DFT results

At the DFT-LDA level, Ta$_{2}$WMoN$_{4}$ (space group P3m1) shows a volume of the conventional unit cell (8 atoms) of 80.77 Å³.
According to r2SCAN meta-GGA, SrPbTi$_{2}$O$_{6}$ (space group P4/mmm) has a unit cell volume (10 atoms) of 121.1 Å³.
According to r2SCAN meta-GGA, CrWTa5C5 (space group Cmmm) has a unit cell volume of 562.6 Å³ and a number of formula units Z of 4.
At the r2SCAN meta-GGA level, TlCu$_{3}$Se$_{2}$ (space group C2/m) shows a unit cell volume (24 atoms) of 472.3 Å³.
At the PBE+D3 level, antimony sulphoiodide (SbSI) (space group Pnma) shows a cell volume (Z = 4) of 376.2 Å³.
According to MACE-MPA-0 (machine-learned potential), Co$_{2}$NiGa (space group P4/mmm) has a unit cell volume of 46.43 Å³ and a number of atoms in the cell of 4.
At the r2SCAN meta-GGA level, silicon(IV) oxide (SiO$_{2}$) (space group Imma) shows a unit-cell volume of 1907 Å³ and a number of formula units Z of 32.
According to DFT (PBEsol), CuHg$_{4}$As$_{3}$ (space group P$\bar{6}$m2) has a unit cell volume (8 atoms) of 177.0 Å³.
At the r2SCAN meta-GGA level, CoNi3 (space group I4/mmm) shows a unit cell volume (8 atoms) of 84.40 Å³.
According to revTPSS, YInN$_{2}$ (space group R$\bar{3}$m) has a unit-cell volume (hexagonal axes, 12 atoms) of 163.8 Å³.
At the DFT-LDA level, BN (space group F-43m) shows a unit-cell volume of 46.00 Å³ and a number of atoms in the cell of 8.
According to DFT (PBEsol), BaRhPdSb2 (space group P4/nmm) has a volume of the unit cell (10 atoms) of 230.1 Å³.
At the r2SCAN meta-GGA level, ScNb$_{13}$N (space group P4/mmm) shows a unit-cell volume of 260.2 Å³ and a number of formula units Z of 1.
According to r2SCAN meta-GGA, YMoN$_{3}$ (space group C2/c) has a unit-cell volume of 595.0 Å³ and a number of atoms in the cell of 40.
At the PET-OMat-S (machine-learned potential) level, In$_{3}$GaAl$_{4}$SbAs$_{7}$ (space group Pm) shows a unit cell volume of 424.6 Å³ and a number of atoms in the cell of 16.
At the DFT (PBE) level, ReMoO$_{6}$ (space group P4/mmm) shows a cell volume (Z = 1) of 109.0 Å³.
According to r2SCAN meta-GGA, CeMg2Rh (space group Cmcm) has a unit cell volume (16 atoms) of 357.1 Å³.
At the r2SCAN+D3(BJ) level, AgInTe2 (space group I-42d) shows a cell volume V of 535.5 Å³ and a number of atoms in the cell of 16.
At the r2SCAN meta-GGA level, Al$_{5}$N$_{2}$PSbAs (space group Cm) (remark: doubtful: it relaxed to a cell whose proportions differ from the given one's by over 8%) shows a unit cell volume (Z = 2) of 341.8 Å³.
According to r2SCAN+U, RbFeOF2 (space group Cm) has a unit cell volume of 409.2 Å³ and a number of atoms in the cell of 30.
At the DFT (PBEsol) level, Sc$_{6}$AsSe$_{5}$ (space group C2/m) shows a unit cell volume (24 atoms) of 473.0 Å³.
At the DFT (PBE) level, NbV$_{4}$Pd$_{4}$P$_{4}$ (space group I4/m) shows a cell volume (Z = 2) of 369.5 Å³.
At the r2SCAN meta-GGA level, CdTiO3 (space group P-31c) shows a unit cell volume (20 atoms) of 237.8 Å³ and a volume per atom of 11.89 Å³.
At the DFT (PBEsol) level, AuSnBi (space group P3m1) shows a conventional cell volume (Z = 1) of 78.11 Å³.
According to r2SCAN meta-GGA, HfTaN$_{2}$ (space group P$\bar{6}$m2) has a unit cell volume (Z = 1) of 44.20 Å³.
At the DFT-LDA level, BaCaSn$_{2}$O$_{6}$ (space group P4/mmm) shows a conventional cell volume of 130.3 Å³ and a number of formula units Z of 1.
According to r2SCAN meta-GGA, Sc5Se6 (space group C2/m) has a unit-cell volume (22 atoms) of 479.6 Å³ and a volume per atom of 21.80 Å³.
At the DFT (PBEsol) level, WCo$_{2}$ (space group Fd$\bar{3}$m) shows a unit cell volume (24 atoms) of 279.0 Å³.
According to B3LYP+SOC, BaCaPdO$_{4}$ (space group P2/m) has a unit cell volume (7 atoms) of 119.1 Å³.
According to HISS, Co$_{2}$NbSi$_{2}$ (space group Fmmm) has a conventional cell volume of 243.6 Å³ and a number of formula units Z of 4.
According to r2SCAN meta-GGA, BaCd$_{2}$O$_{3}$ (space group Pmmn) has a cell volume of 192.6 Å³ and a number of formula units Z of 2.
At the r2SCAN+rVV10 level, K$_{2}$TiV$_{2}$O$_{8}$ (space group P$\bar{3}$m1) shows a unit-cell volume (13 atoms) of 223.1 Å³.